First-principles data

Crystal & Symmetry & System & Functional & Remark & Result \\
\hline
Pt7Ru & Fm-3m & - & optB88-vdW & - & near-Fermi-level density of states (DOS, window half-width ≈ 0.2 eV) 1.627 states/eV per atom \\
NbAsS & Immm & - & BEEF-vdW & - & near-Fermi-level density of states (DOS, window half-width ≈ 0.2 eV) 0.798 states/eV per atom \\
MnAuS2 & R-3m & constrained to the AuCoS2 lattice & LDA+SOC & - & near-Fermi-level density of states (DOS, window half-width ≈ 0.2 eV) 0.316 states/eV per atom; maximum atom-resolved spin moment 1.894 μB; highest atom-resolved orbital moment m_L in absolute value 0.021 μB \\
ZnPd2Sc2 & Immm & - & r2SCAN & - & near-Fermi-level density of states (DOS, window half-width ≈ 0.2 eV) 0.626 states/eV per atom; Drude ħω_p (rms average over x, y and z) 4.303 eV; product of resistivity and electron mean free path, averaged over directions 12.95 10⁻¹⁶ Ω m² \\
Re5Sc & C2/m & - & LDA & - & near-Fermi-level density of states (DOS, window half-width ≈ 0.2 eV) 0.812 states/eV per atom \\
GeSn6C & P3m1 & - & optB86b-vdW & - & near-Fermi-level density of states (DOS, window half-width ≈ 0.2 eV) 0.348 states/eV per atom \\
ZnCuGaAl & Cmme & - & PBEsol & - & near-Fermi-level density of states (DOS, window half-width ≈ 0.2 eV) 0.320 states/eV per atom \\
IrNbTa2 & Fm-3m & - & PBEsol & - & near-Fermi-level density of states (DOS, window half-width ≈ 0.2 eV) 0.447 states/eV per atom; average Fermi velocity 3.561 10⁵ m/s; Drude ħω_p (rms average over x, y and z) 3.597 eV; product of resistivity and electron mean free path, averaged over directions 21.30 10⁻¹⁶ Ω m² \\
Ag2RhMg3 & P4/mmm & - & r2SCAN+SOC & - & near-Fermi-level density of states (DOS, window half-width ≈ 0.2 eV) 0.280 states/eV per atom \\
ordered YSe0.8S0.2 & I4/mmm & constrained to the La5Se4S lattice & HSE06 & - & near-Fermi-level density of states (DOS, window half-width ≈ 0.2 eV) 0.500 states/eV per atom \\
Zr2HfSTe5 & Cm & -0.5% (001) biaxial strain & LDA & - & near-Fermi-level density of states (DOS, window half-width ≈ 0.2 eV) 0.243 states/eV per atom \\
Al3PdLa3Si2 & P-62m & - & MS1 & - & near-Fermi-level density of states (DOS, window half-width ≈ 0.2 eV) 0.473 states/eV per atom \\
Ti2Ta2GeSi & P4mm & - & vdW-DF3-opt1 & - & near-Fermi-level density of states (DOS, window half-width ≈ 0.2 eV) 0.576 states/eV per atom \\
SnAuSb2 & I-42d & (1 1 0) slab, film 4.5 angstroms in thickness & PBEsol & - & near-Fermi-level density of states (DOS, window half-width ≈ 0.2 eV) 0.776 states/eV per atom \\
YCo2BGe & I4mm & - & r2SCAN-L & - & near-Fermi-level density of states (DOS, window half-width ≈ 0.2 eV) 0.483 states/eV per atom \\
Ti6AgGe & P-6m2 & on the lattice of Ti6AgSn & MS1 & doubtful: the average over energy may be far from the value at the Fermi level itself, and can even change the other way & near-Fermi-level density of states (DOS, window half-width ≈ 0.2 eV) 1.130 states/eV per atom \\
Cu2AlBa & R3m & - & HSE06 & - & near-Fermi-level density of states (DOS, window half-width ≈ 0.2 eV) 0.547 states/eV per atom; average Fermi velocity 5.521 10⁵ m/s; c11 98.96 GPa; c12 35.25 GPa; c13 13.29 GPa; c33 79.96 GPa \\
PtRh3Ca2 & R-3m & under 7.5 GPa pressure & MS2 & - & near-Fermi-level density of states (DOS, window half-width ≈ 0.2 eV) 0.676 states/eV per atom \\
Si4Ge3Sn & Cm & -1% biaxial strain in the (001) plane & WC & - & near-Fermi-level density of states (DOS, window half-width ≈ 0.2 eV) 0.044 states/eV per atom \\
Si5C2Ge3 & R3m & - & HSE06 & - & near-Fermi-level density of states (DOS, window half-width ≈ 0.2 eV) 0.060 states/eV per atom \\
Pd2In3 & P-3m1 & - & LDA & - & near-Fermi-level density of states (DOS, window half-width ≈ 0.2 eV) 0.303 states/eV per atom \\
CoTi2 & I4/mmm & (1 0 1) slab, film 11.3 angstroms in thickness & LDA & - & near-Fermi-level density of states (DOS, window half-width ≈ 0.2 eV) 1.063 states/eV per atom; maximum atom-resolved spin moment 0.000 μB \\
In4LiY5 & P4/mmm & uniaxial [100] strain of +0.8% & PBEsol & - & near-Fermi-level density of states (DOS, window half-width ≈ 0.2 eV) 0.686 states/eV per atom; strain energy per atom 0.176 meV/atom; axial stress under uniaxial loading (tensile positive) 0.294 GPa \\
Ca2Zn3La & P4/mmm & - & HSEsol+SOC & - & near-Fermi-level density of states (DOS, window half-width ≈ 0.2 eV) 0.676 states/eV per atom \\